First-principles data

When FrCmPo₂ (space group No. 166) is calculated with r2SCAN+rVV10, the Cm-site μ_spin magnitude (incl. SO coupling) is 6.73 μ_B.

We ran r2SCAN on MnPtAu2 (space group I4/mmm) and found that its magnitude of ms(Mn) with SOC is 4.19 μ_B and its magnitude of ms(Pt) with SOC is 0.20 μ_B.

We ran r2SCAN+rVV10 on NaAuPaTe3 (space group P21/m) and found that its magnitude of ms(Pa) with SOC is 0.93 μ_B.

When Ni5PtZn2 (space group Cmmm) is calculated with r2SCAN, the magnitude of ms(Ni) with SOC is 0.60 μ_B and the net μ_spin (SOC) is 2.84 μB per formula unit.